First-principles data

crystal & symmetry & functional & drop in electron drift velocity from its peak to its value at twice the peak field [%] & maximum electron drift velocity [10⁷ cm/s] & electric field to reach 90% of the maximum electron drift velocity [kV/cm] & electron mobility parallel to the electric field (Monte Carlo) [cm2/V·s] & field E_p at the maximum of the electron velocity-field characteristic [kV/cm] & mean electron energy ⟨E⟩ (F = 100 kV/cm) [eV] \\
\hline
Ga₂MgSe₂S₂ & C2 & ensemble Monte Carlo (on r²SCAN's valleys corrected by HSE06) & 32 & 1.47 & 63 & 330 & 86 & 0.278 \\